DFT results

According to GGA-PBEsol, SrCaMo$_{2}$O$_{8}$ (I-4) has an effective mass of electrons of 2.65 m₀. According to r2SCAN meta-GGA, Ca2MgNi2 (Immm) has a reflectance (λ = 450 nm) of 57 %, a reflectance (λ = 550 nm) of 58 %, a reflectance (λ = 633 nm) of 57 % and a reflectance (λ = 650 nm) of 56 %. At the r2SCAN meta-GGA level, CdGeAsP (Cc) shows a minimum germanium–phosphorus bond distance d$_{min}$ of 2.34 Å, a minimum germanium–arsenic bond distance d$_{min}$ of 2.43 Å and a minimum cadmium–phosphorus bond distance d$_{min}$ of 2.56 Å. According to HSE06 + SOC, p-type transport in MgBe$_{2}$Te$_{3}$ (Cc) has a Seebeck coefficient (1e+18 cm⁻³ doping, 600 K) of 562 μV K⁻¹, a Seebeck coefficient (1e+19 cm⁻³ doping, 600 K) of 366 μV K⁻¹, a Seebeck coefficient (1e+20 cm⁻³ doping, 600 K) of 185 μV K⁻¹ and a Seebeck coefficient (1e+21 cm⁻³ doping, 600 K) of 63 μV K⁻¹. According to r2SCAN meta-GGA, CeMgPN (R-3m) has a calculated E$_{gap}$ of 1.02 eV. According to r2SCAN meta-GGA, BaCa$_{2}$Si$_{6}$ (Immm) has a magnitude of the Ca quadrupole coupling constant of 0.761 MHz and a highest Ca NQR frequency of 0.160 MHz. At the r2SCAN+U shifted to the HSE06 gap level, Cs$_{2}$InCrF$_{6}$ (Fm-3m) shows a zero-frequency electronic refractive index of 1.71, an ε$_{inf}$ of 2.94, a real refractive index (589 nm) of 1.76, an Abbe number of 22, an E$_{onset}$ (direct absorption, α = 1/μm) of 4.50 eV and a calculated E$_{onset}$ − E$_{g}$ of 0.02 eV. At the r2SCAN meta-GGA level, Sc$_{2}$(SeO$_{3}$)(SeO$_{4}$)(TeO$_{3}$) (P2$_{1}$/c) shows a r²SCAN bandgap excluding SOC of 4.28 eV. According to r2SCAN and r2SCAN+rVV10, potassium thioarsenite (K$_{3}$AsS$_{3}$) (P2$_{1}$3) has a highest longitudinal-optic (LO) polar mode frequency of 367 1/cm. At the G0W0 from r2SCAN (with r2SCAN's spin-orbit coupling added) level, W3TeSe5 (Cmc21) shows a calculated lowest direct G₀W₀ quasiparticle gap including SOC of 1.54 eV and a calculated ΔE$_{g}$ (direct minus fundamental, SOC-corrected G0W0) of 0.28 eV. According to r2SCAN meta-GGA, the (110) surface of Ca4IrGa (C2/c) (ending in CaGa over Ca) has a mean of the two principal surface stresses (tension positive) of 0.0 N/m. At the TASK level, Br replacing Cl in Ba$_{3}$Tb$_{2}$O$_{5}$Cl$_{2}$ (I4/mmm) (1 of 4 replaced) shows a total spin magnetic moment of the cell of 24 μ_B and a largest atomic spin magnetic moment of 5.827 μ_B. According to r2SCAN+rVV10, Zr$_{2}$SnO$_{5}$ (P2$_{1}$/c) has an enthalpy of formation of -3.20 eV atom⁻¹. At the r2SCAN+rVV10 level, hexagonal Ti$_{3}$SiC$_{2}$ (0001)/cubic Ar (100) (remark: this method failed a lab check: work of separation) shows a work of separation W$_{sep}$ of 0.13 J m⁻². According to r2SCAN meta-GGA, the (11-22) surface of HfZr (P-6m2) has a work function Φ of 3.43 eV. According to TASK, C10H14N4O3 (P-1) has an effective mass of electrons of 2.08 m₀.